Simulation summary

## K2N2Cl [C2/m], (010) surface, 10.5 Å film
r²SCAN results
surface energy σ: 0.28 J/m²

## Hf3OZn [Cmcm, no. 63]
Eliashberg theory (on r2SCAN's linear response, with PBEsol's spin-orbit correction) results
Sommerfeld coefficient γ (r2SCAN, SOC-corrected where applicable): 8.93 mJ/(mol K²)
r2SCAN superconducting critical temperature from the anisotropic Eliashberg equations with any spin–orbit coupling (SOC) correction applied: 1.1 K
λep: 0.50
Tc (isotropic Migdal–Eliashberg): 1.0 K
r2SCAN pairing gap variation over the Fermi surface, with spin-orbit correction if any: 25 %
London magnetic penetration depth of the defect-free crystal: 64.8 nm

## CaRb3Te7Y3 [P3m1, no. 156]
BEEF-vdW results
V/N: 38.4 Å3/atom

## Fm-3m PbF2(110)/P-4m2 HgCdTe2(100) [zincblende (110)] stack
r2SCAN+rVV10 results
interfacial work of separation: 0.249 J/m²
minimum interfacial distance: 2.23 Å
interfacial dipole: -0.782 eV

## At2H12Sr7 [P-6, no. 174]
r²SCAN results
dNN(Sr–H): 2.40 Å
dNN(H–At): 3.38 Å

## WInO4 [Cmmm], +1% biaxial strain in the (001) plane
GGA-PBEsol results
lowest zone-center optical phonon frequency (negative if imaginary): 99.91 cm-1

## D022 TaAl3 [I4/mmm]
r²SCAN results
mean onsite force constant of the tantalum atoms: 260 N/m
mean onsite force constant of the aluminum atoms: 143 N/m

## BiCl6CsPb [P312, no. 149], (11-20) facet, d_slab = 14.6 Å
HSE results
calculated direct band gap: 4.554 eV